Simulation summary

| compound | symmetry | method | reflectance at 450 nm [%] | reflectance at 550 nm [%] | reflectance at 633 nm [%] | reflectance at 650 nm [%] |
|---|---|---|---|---|---|---|
| rhombohedral intermetallic Sr4Ag2Zn | #166 | r²SCAN | 40 | 53 | 70 | 72 |
| orthorhombic intermetallic Rh5AuZn6 | #71 | r²SCAN | 53 | 55 | 54 | 54 |
| tetragonal intermetallic Ir2AgZn9 | #123 | r²SCAN | 51 | 62 | 68 | 69 |
| Ti2RhIr | Cmmm | r²SCAN | 52 | 52 | 55 | 56 |
| orthorhombic nickel palladium boride NiPd2B | #51 | r²SCAN | 54 | 61 | 61 | 62 |
| tetragonal manganese iron copper nitride Mn2FeCuN | #123 | r²SCAN | 40 | 46 | 47 | 48 |
| tetragonal platinum germanide PtGe4 | #125 | r²SCAN | 66 | 67 | 66 | 66 |
| rhombohedral intermetallic Sr3Pt7Al2 | #166 | r²SCAN | 57 | 60 | 57 | 58 |
| BaCa5Zn6 | Cmmm | r²SCAN | 59 | 59 | 56 | 56 |
| CaYPd8B2 | P6/mmm | r²SCAN | 54 | 57 | 62 | 62 |
| orthorhombic intermetallic Ti2Cu3Ga3 | #47 | r²SCAN | 43 | 43 | 44 | 44 |
| pyrite-type silicon diphosphide | #205 | r²SCAN | 51 | 48 | 48 | 48 |